First-principles data

| crystal | symmetry | functional | E_hull [meV/atom] | atomization energy per atom [eV per atom] | total DOS at the Fermi energy [per eV per atom] | bare Sommerfeld coefficient [mJ/(mol K²)] | crystallographic density D_x [g/cm³] |
|---|---|---|---|---|---|---|---|
| Ba3 P3 Zr1 | Cmce, no. 64 | r2SCAN+rVV10 | 73 | 4.60 | 0.14 | 2.31 | 4.41 |